Within r2SCAN+rVV10 shifted to the HSE06 gap, BiNa<sub>3</sub>Se<sub>6</sub>Tm<sub>2</sub> (space group C2/m, no. 12) is found to have a refractive index at long wavelengths of 2.58, an electronic permittivity of 6.66, a refractive index at 589 nm of 2.79, a birefringence at long wavelengths of 0.166, a birefringence at 589 nm of 0.222 and a Abbe number of 9.5.